First-principles data

r²SCAN+rVV10 gives monoclinic C10H16Ga2 [#14] an occupied H 1s band center relative to the valence band maximum of -5.42 eV.